Computed values

Within r²SCAN, CuSO4·H2O [P-1] (at a temperature of 300 K) is found to have a phonon frequency below which 50% of the heat is carried for a grain size of 100 nm of 64 cm-1 and a phonon frequency below which 90% of the heat is carried for a grain size of 100 nm of 191 cm-1. Within r²SCAN, monoclinic Dy2O3 [C2/m] (at 300 K) is found to have a phonon frequency below which 50% of the heat is carried for a grain size of 100 nm of 80 cm-1 and a phonon frequency below which 90% of the heat is carried for a grain size of 100 nm of 211 cm-1. Within r²SCAN, PtMgTeO6 [P4_2nm] (at a temperature of 300 K) is found to have a phonon frequency below which 50% of the heat is carried for a grain size of 100 nm of 109 cm-1 and a phonon frequency below which 90% of the heat is carried for a grain size of 100 nm of 216 cm-1. Within r²SCAN, Ho6WO12 [R-3] (at 300 K) is found to have a phonon frequency below which 50% of the heat is carried for a grain size of 100 nm of 62 cm-1 and a phonon frequency below which 90% of the heat is carried for a grain size of 100 nm of 234 cm-1.